According to r²SCAN+rVV10, ZrTiBi4 (I422, tetragonal) has a CIE 1976 lightness of 81, an a* coordinate in CIELAB color space of 0.00, a CIELAB yellow-blue coordinate b* of -1 and a CIE 1976 a,b chroma of 1.

According to r²SCAN, ZrMnAl5 (P4/mmm, tetragonal) has a CIE 1976 lightness of 78, an a* coordinate in CIELAB color space of 3, a CIELAB yellow-blue coordinate b* of 5 and a CIE 1976 a,b chroma of 5.

According to r²SCAN, LaY5Au4 (P4/mmm, tetragonal) has a CIE 1976 lightness of 78, an a* coordinate in CIELAB color space of 3, a CIELAB yellow-blue coordinate b* of 11 and a CIE 1976 a,b chroma of 11.

At the r²SCAN level, YSc2Ru (P4/mmm, tetragonal) shows a CIE 1976 lightness of 76, an a* coordinate in CIELAB color space of 0.00, a CIELAB yellow-blue coordinate b* of 2 and a CIE 1976 a,b chroma of 2.